Calculated properties

zinc-blende CdTe (F-43m), -1% biaxial strain in the (001) plane; DFT (LDA); lowest q = 0 optical phonon frequency ν_opt (minus sign if imaginary): 149.5 cm-1
Al5Ga3Sb3As5 (Cm); DFT-PBEsol (remark: doubtful: it includes the strain energy of another functional's geometry); formation energy per atom: -0.26 eV atom⁻¹
GaBNP (P3m1); revPBE; electron effective mass: 0.24 m0
CrB-type CoY; PBEsol+DMFT at 600 K with a fixed double counting; magnetic-ion contribution to the states at the poorer edge of the DMFT gap (0 if there is no gap or a wide band sets it): 0.0 %
4H-NbSe2 (P-6m2), sheet, 5 layers; PBE+D3(BJ) (remark: doubtful: differences from other cells or methods may come from unequal k-meshes, smearings or other settings); cleavage energy: 0.63 J/m²
CuAgSe (C2/m); r2SCAN+rVV10; calculated density: 7.54 g cm⁻³; signed distance to the hull of all other phases (positive above): 69 meV atom⁻¹; cohesive energy E_c: 3.41 eV atom⁻¹; total density of states (TDOS) at E_F: 0.09 per eV per atom [experiment: CuAgSe (eucairite): density 7.7 g/cm³]
Co2KSb2 (I4/mmm); DFT-PBEsol; formation energy per atom: -0.13 eV atom⁻¹
Al3Sc2Li (R-3m); DFT-PBE; V/N: 18.2 Å^3/atom
MnPbTeO6 (P312); DFT-r2SCAN; calculated density: 6.59 g cm⁻³; signed distance to the hull of all other phases (positive above): -51 meV atom⁻¹; cohesive energy E_c: 4.33 eV atom⁻¹ [experiment: MnPbTeO6 (kuranakhite): density 6.7 g/cm³ (X-ray density)]
cubic Al3Zr; RPBE+SOC (remark: doubtful); avg. Fermi velocity v_F: 7.148 10⁵ m/s
SnK4Te4 (P-43m); DFT-PBEsol; formation energy per atom: -0.73 eV atom⁻¹
IrPdCs2O4 (C2/m); DFT-r2SCAN; formation energy per atom: -1.10 eV atom⁻¹